Task: estimate the DFT-r2SCAN result for the (10-10) surface of NaPb2BiO6 (R3).
Answer: CBM depth below vacuum (semi-local functional) 4.85 eV and surface semilocal ionization energy 5.95 eV

Q: What does r2SCAN+rVV10 give for a (010) slab of RaSiN2 (Cmce, no. 64)?
A: The CBM depth below vacuum (semi-local functional) is -1.71 eV and the surface semilocal ionization energy is 1.56 eV.